Calculated properties

When La$_{2}$CoGaO$_{6}$ (space group R$\bar{3}$) is calculated with r2SCAN+U shifted to the HSE06 gap, the threshold energy for direct absorption of 1 per micrometer is 4.00 eV, the calculated absorption onset relative to the band gap is 0.32 eV, the threshold energy for direct absorption of 10 per micrometer is 4.45 eV, the α$_{direct}$ at λ = 589 nm is 0.00 per μm and the theoretical maximum power conversion efficiency of a 0.5 μm thick solar cell from direct absorption is 0.1 %.
We ran r2SCAN shifted to the HSE06 gap on K2AgNbO4 (space group I-4) and found that its threshold energy for direct absorption of 1 per micrometer is 4.63 eV, its calculated absorption onset relative to the band gap is 1.10 eV, its threshold energy for direct absorption of 10 per micrometer is 4.93 eV, its α$_{direct}$ at λ = 589 nm is 0.00 per μm and its theoretical maximum power conversion efficiency of a 0.5 μm thick solar cell from direct absorption is 0.0 %.
When Y$_{2}$Co(SO$_{4}$)$_{2}$(TeO$_{3}$)$_{2}$ (space group P$\bar{1}$) is calculated with r2SCAN+U shifted to the HSE06 gap, the threshold energy for direct absorption of 1 per micrometer is 5.18 eV, the calculated absorption onset relative to the band gap is 0.44 eV, the threshold energy for direct absorption of 10 per micrometer is 6.04 eV, the α$_{direct}$ at λ = 589 nm is 0.00 per μm and the theoretical maximum power conversion efficiency of a 0.5 μm thick solar cell from direct absorption is 0.0 %.
We ran r2SCAN shifted to the HSE06 gap on SrGeO$_{3}$ (space group P2$_{1}$/c) and found that its threshold energy for direct absorption of 1 per micrometer is 5.37 eV, its calculated absorption onset relative to the band gap is 0.16 eV, its threshold energy for direct absorption of 10 per micrometer is 6.38 eV, its α$_{direct}$ at λ = 589 nm is 0.00 per μm and its theoretical maximum power conversion efficiency of a 0.5 μm thick solar cell from direct absorption is 0.0 %.